With r2SCAN+rVV10, we obtain for Ge1 Sb2 Sc2 Sn1 Te8 (#6) a V/N of 30.7 Å^3/atom.